Simulation summary

PtS2 [P-3m1] was studied in DFT-LDA, where its conventional cell volume equals 49.51 Å³ and its number of atoms in the cell equals 3.

Fe₂TaB₂ [Cmmm, #65] was studied in r2SCAN+rVV10, where its conventional cell volume (Z = 4) equals 201.2 Å³.

Ag2CuTaTe4 [P-42m] was studied in MS1, where its conventional cell volume equals 238.9 Å³ and its number of formula units Z equals 1.

RbBa2SbO [P4/mmm] was studied in SCAN, where its conventional cell volume equals 159.8 Å³, its number of atoms in the cell equals 5 and its volume per atom equals 31.96 Å³.

Within LAK, ordered Ba₀.₅Sr₀.₅PbO₃ [Imm2, #44] is found to have a conventional cell volume of 317.3 Å³ and a number of atoms in the cell of 20.

Zn₂Mg₂Se₃Te [R3m, #160] was studied in PET-OMAD-S (machine-learned potential), where its conventional cell volume (hexagonal axes) equals 615.8 Å³ and its number of formula units Z equals 3.

Within AM05, CuVO₂ [P6₃/mmc, #194] is found to have a conventional cell volume of 79.40 Å³ and a number of atoms in the cell of 8.

Within r2SCAN+rVV10, SnGaCo₃S₂ [R-3m, #166] is found to have a conventional cell volume (hexagonal axes, 21 atoms) of 302.0 Å³.